Compound; Symmetry; Theory; Result; experiment
beta-trisilicon tetranitride (Si3N4); #176; r2SCAN, harmonic; "upper edge divided by lower edge of the lowest-frequency gap in the r2SCAN phonon spectrum (set to 1 without a gap) 1.16; r2SCAN ZPE 116.2 meV/atom; r2SCAN vibrational entropy at 298 K 60.2 J/(mol K)"; Si3N4 (phase not stated): standard entropy = 64.2 J/(mol K) (298.15 K)
perovskite gadolinium scandium oxide (GdScO3); -; harmonic phonons (r2SCAN, with PBEsol's Born charges); "upper edge divided by lower edge of the lowest-frequency gap in the r2SCAN phonon spectrum (set to 1 without a gap) 1.06; r2SCAN ZPE 60.5 meV/atom; r2SCAN vibrational entropy at 298 K 103.5 J/(mol K); CV(298 K) from r2SCAN harmonic phonons 99.5 J/(mol K)"; -
V6CoNi; #200; r2SCAN, harmonic; "upper edge divided by lower edge of the lowest-frequency gap in the r2SCAN phonon spectrum (set to 1 without a gap) 1; r2SCAN ZPE 41.6 meV/atom; r2SCAN vibrational entropy at 298 K 202.4 J/(mol K)"; -
Cu2MgSiS4; #31; r2SCAN, harmonic; "upper edge divided by lower edge of the lowest-frequency gap in the r2SCAN phonon spectrum (set to 1 without a gap) 1.04; r2SCAN ZPE 45.7 meV/atom; r2SCAN vibrational entropy at 298 K 217.6 J/(mol K)"; -